DFT results

Task: estimate the r2SCAN+rVV10 result for Si0.63P0.25Y0.12O2.06 glass (remark: a learned potential made the glass).
Answer: Cahill-Pohl minimum thermal conductivity at room temperature 0.97 W m-1 K-1, high-temperature amorphous limit of thermal conductivity (Cahill–Pohl) 1.1 W m-1 K-1, compressional wave velocity 5.26 km/s and S-wave velocity 3.08 km/s

Q: What does r2SCAN+rVV10 give for monoclinic Ag2 S2 Se1 Te1 (space group Cc, no. 9)?
A: The effective mass of electrons at an angle of 6° to [10−1] is 0.33 m_0, the me*[010] is 0.42 m_0 and the effective mass of electrons at an angle of 3° to [101] is 1.1 m_0.

Task: estimate the r2SCAN meta-GGA result for monoclinic F7 Si1 Y1 (space group P2_1/c, no. 14).
Answer: elastic shear modulus 46.4 GPa, modulus of elasticity 114 GPa, Poisson's ratio ν 0.23, density 3.79 g/cm3, bulk modulus −V(∂P/∂V) 69.0 GPa and universal anisotropic index 1.4

Q: What does r2SCAN+rVV10 shifted to the HSE06 gap give for rhombohedral Cl6 Mg1 Sr1 Tl2 (space group R-3, no. 148)?
A: The refractive index at 589 nm (E ⊥ c) is 1.89 and the refractive index for 589 nm light polarised parallel to the c-axis is 1.87.